Simulation summary

Task: estimate the r2SCAN result for NiGeSb (P21/c).
Answer: cell volume (Z = 4) 216.0 Å³ and volume per atom 18.00 Å³

Task: estimate the optB86b-vdW result for In5P4Sb (R3m).
Answer: volume of the conventional unit cell (hexagonal axes) 832.1 Å³ and number of atoms in the cell 30

Task: estimate the r2SCAN result for ThAl3C (Cmcm).
Answer: volume of the unit cell (20 atoms) 351.4 Å³

Task: estimate the r2SCAN result for TiW (Cmmm).
Answer: conventional cell volume (4 atoms) 64.00 Å³

Task: estimate the optB88-vdW result for In4NAs3 (R3m).
Answer: volume of the unit cell (hexagonal axes) 634.8 Å³ and number of formula units Z 3

Task: estimate the r2SCAN+SOC result for Ba3SnS4 (Pmm2).
Answer: unit cell volume (Z = 1) 251.1 Å³

Task: estimate the PET-OMAD-S (machine-learned potential) result for MgZn3Se2Te2 (Cm).
Answer: cell volume V 419.0 Å³ and number of formula units Z 2

Task: estimate the AM05 result for ZrW2VSi4 (Pm).
Answer: volume of the unit cell (Z = 1) 115.6 Å³ and volume per atom 14.45 Å³

Q: What does PBEsol give for NaLiTa2O6 (R3)?
A: The volume of the conventional unit cell (hexagonal axes) is 339.9 Å³ and the number of atoms in the cell is 30.

Task: estimate the r2SCAN+rVV10 result for BaAl2Sb2O7 (R32).
Answer: unit cell volume (hexagonal axes) 610.2 Å³ and number of atoms in the cell 36

Task: estimate the PBE result for Na2H(OH) (Pma2).
Answer: cell volume (10 atoms) 144.2 Å³

Task: estimate the rev-vdW-DF2 result for HfZr2VO8 (P3m1).
Answer: cell volume (12 atoms) 161.3 Å³ and volume per atom 13.44 Å³

Task: estimate the PBEsol result for TaSn (P213).
Answer: volume of the conventional unit cell 156.3 Å³, number of formula units Z 4 and volume per atom 19.54 Å³

Task: estimate the PBEsol result for Ga3AlN2P2 (Cm).
Answer: unit cell volume (16 atoms) 243.7 Å³ and volume per atom 15.23 Å³

Task: estimate the r2SCAN result for Ge2TeSe (P63mc).
Answer: unit cell volume (8 atoms) 218.1 Å³

Task: estimate the SevenNet-l3i5 (machine-learned potential) result for K2TaNbO6 (R3m).
Answer: unit cell volume (hexagonal axes, 30 atoms) 401.8 Å³ and volume per atom 13.39 Å³